Computed values

| Compound | Symmetry | System | Theory | Remark | Result |
|---|---|---|---|---|---|
| Ag3(O2)F2 | C2/m, no. 12 | - | DFT (r2SCAN) | - | K0 65 GPa |
| FeCoAl2 | I4/mmm | (001) surface, ending in 2 Al over FeCo | DFT (r2SCAN) | - | WF 3.48 eV |
| CrS | P63/mmc | on the lattice of CrSe | DFT (PBEsol) | without LO-TO splitting | highest Γ-point phonon frequency 248 1/cm |
| TiPd6Au2 | Fmmm, no. 69 | - | DFT (r2SCAN) | - | Re εr at 633 nm wavelength -4.5; optical dielectric constant (imaginary part, 633 nm) 30 |
| Li3AlAs2 | Ibam, no. 72 | - | DFT (r2SCAN) | - | mean Li Bader volume 4.0 Å³; mean Al Bader volume 7.2 Å³; mean As Bader volume 44.0 Å³ |
| SrMn2N3 | Cmcm, no. 63 | -1.5% (010) biaxial strain | MACE-MPA-0 (machine-learned potential) | - | E_strain 2.376 meV per atom; mean in-plane stress σ∥ (positive = tensile) -1.855 GPa |
| C16H12BrNO2 | P-1 | - | r2SCAN+rVV10 | - | magnitude of the Br quadrupole coupling constant 616 MHz; highest zero-field quadrupole resonance frequency of the Br nuclei 308 MHz |
| CuAs2O6 | C2/m, no. 12 | - | DFT (r2SCAN) | - | elastic shear modulus 56.7 GPa; modulus of elasticity 152 GPa; ν 0.34; ρ_calc 5.75 g/cc; bulk modulus −V(∂P/∂V) 136 GPa; elastic anisotropy (universal index) 6.5 |